Crystal	Space group	System	Method	Remark	Result
Cu2MnS3	#43	-	time-dependent r²SCAN	-	position of the main maximum of −Im(1/ε) in TD-DFT 20.4 eV
Al3Cu4	#139	+1% uniaxial strain along [001], other dimensions held	GGA-PBEsol	doubtful	uniaxial stress σ (positive in tension) 2.041 GPa
Na6Be8O11	#2	-	r²SCAN	-	B/G ratio 1.92; P-wave velocity V_P 7.11 km s⁻¹; speed of sound (transverse waves) 3.94 km s⁻¹; mean sound velocity v_m 4.39 km s⁻¹; T_D 601 K; minimum lattice thermal conductivity κ_min 1.8 W/mK
K2MoOS3	#62	-	r²SCAN+rVV10	-	magnitude of C_Q(O) 0.053 MHz; highest O NQR frequency 0.016 MHz
CoIrZn	#107	-	r²SCAN	-	d_NN(Co–Ir) 2.53 Å; d_NN(Co–Zn) 2.53 Å
Ni2SiP	#59	-	r²SCAN	-	V_zz at the P nucleus 1.75 ×10²¹ V/m²; (V_xx − V_yy)/V_zz at the P site 0.75
Na5GeP3	#14	at 300 K	r²SCAN	-	κ_lat 0.84 W/mK; lattice thermal conductivity without isotope scattering 0.85 W/mK; lattice thermal conductivity of a polycrystal with 100 nm grains 0.79 W/mK; lattice thermal diffusivity 0.47 mm²/s; C_V/V 1.81 MJ/(m³ K); specific-heat-weighted anharmonic phonon linewidth in percent of frequency 4.3
CdGaPS (11-20)	#160	top layer CdGaPS, then CdGaPS, from the bulk band edges	HSE	-	surface IP 6.0 eV